Simulation summary

a dielectric-dependent hybrid + SOC predicts that a PbHfxTi1−xO3 (x = 0.25)/BaxPb1−xSnO3 (x = 0.5) heterostructure, pseudomorphic on KTaO3(001) (remark: this method failed a lab check: barrier for electrons) has a conduction band offset Ec(Ba0.5Pb0.5SnO3) − Ec(PbHf0.25Ti0.75O3) of -0.059 eV.